DFT results

TlNa3K2Cl6 (space group C2/m, No. 12)
functional: r²SCAN+rVV10
Bader volume averaged over K sites: 20.6 Å^3
Bader volume averaged over Na sites: 9.4 Å^3
Bader volume averaged over Tl sites: 30.8 Å^3
Bader volume averaged over Cl sites: 35.3 Å^3

NiZr4P (space group P4/mcc, No. 124)
functional: r2SCAN
Bader volume averaged over Zr sites: 18.1 Å^3
Bader volume averaged over Ni sites: 18.9 Å^3
Bader volume averaged over P sites: 20.2 Å^3

C8H14N2O7 (space group P-1)
functional: r²SCAN+rVV10
Bader volume averaged over C sites: 7.3 Å^3
Bader volume averaged over H sites: 3.9 Å^3
Bader volume averaged over O sites: 16.4 Å^3
Bader volume averaged over N sites: 13.5 Å^3

AuNbHf2 (space group P4/mmm, No. 123)
functional: r2SCAN
Bader volume averaged over Hf sites: 16.2 Å^3
Bader volume averaged over Nb sites: 20.7 Å^3
Bader volume averaged over Au sites: 24.9 Å^3

CoNbSi (space group P4/nmm, No. 129)
functional: r2SCAN
Bader volume averaged over Nb sites: 14.4 Å^3
Bader volume averaged over Co sites: 11.4 Å^3
Bader volume averaged over Si sites: 14.2 Å^3

CrPbO4 (space group P21/c, No. 14)
functional: r2SCAN
Bader volume averaged over Pb sites: 20.1 Å^3
Bader volume averaged over Cr sites: 7.2 Å^3
Bader volume averaged over O sites: 15.2 Å^3

In3Pt12Hf (space group P4/mmm, No. 123)
functional: r2SCAN
Bader volume averaged over Hf sites: 11.2 Å^3
Bader volume averaged over Pt sites: 17.4 Å^3
Bader volume averaged over In sites: 12.8 Å^3

In2Ca (space group P63/mmc, No. 194)
functional: r2SCAN
Bader volume averaged over Ca sites: 15.5 Å^3
Bader volume averaged over In sites: 32.8 Å^3

GaZrMg14 (space group Amm2, No. 38)
functional: r2SCAN
Bader volume averaged over Mg sites: 16.9 Å^3
Bader volume averaged over Zr sites: 63.5 Å^3
Bader volume averaged over Ga sites: 40.3 Å^3

TiTaMn2 (space group P4/mmm)
functional: r2SCAN
Bader volume averaged over Ti sites: 9.9 Å^3
Bader volume averaged over Ta sites: 14.7 Å^3
Bader volume averaged over Mn sites: 15.0 Å^3

ordered BaAgSb0.5P0.5 (space group P-6m2, No. 187)
functional: r²SCAN+rVV10
Bader volume averaged over Ba sites: 27.2 Å^3
Bader volume averaged over Ag sites: 24.8 Å^3
Bader volume averaged over Sb sites: 36.2 Å^3
Bader volume averaged over P sites: 30.9 Å^3

SiO2 (space group P-1, No. 2)
functional: r2SCAN
Bader volume averaged over Si sites: 2.7 Å^3
Bader volume averaged over O sites: 18.2 Å^3

Pt7InGe2Bi2 (space group I4/mmm, No. 139)
functional: r2SCAN
Bader volume averaged over Pt sites: 20.8 Å^3
Bader volume averaged over In sites: 13.0 Å^3
Bader volume averaged over Ge sites: 16.6 Å^3
Bader volume averaged over Bi sites: 24.1 Å^3

ZnNb8 (space group I4/mmm, No. 139)
functional: r2SCAN
Bader volume averaged over Nb sites: 17.8 Å^3
Bader volume averaged over Zn sites: 16.6 Å^3

Rb2Li14Pb3O14 (space group Immm)
functional: r2SCAN
Bader volume averaged over Rb sites: 25.2 Å^3
Bader volume averaged over Li sites: 3.0 Å^3
Bader volume averaged over Pb sites: 14.0 Å^3
Bader volume averaged over O sites: 17.0 Å^3

In12Ag7Ba2 (space group P-6, No. 174)
functional: r2SCAN
Bader volume averaged over Ba sites: 28.3 Å^3
Bader volume averaged over Ag sites: 23.6 Å^3
Bader volume averaged over In sites: 24.4 Å^3